Computed values

Au₂HgSiSeTe₃ (space group P1, triclinic) was studied in DFT (PBEsol), where its unit cell volume equals 458.1 Å³, its number of atoms in the cell equals 16 and its volume per atom equals 28.63 Å³.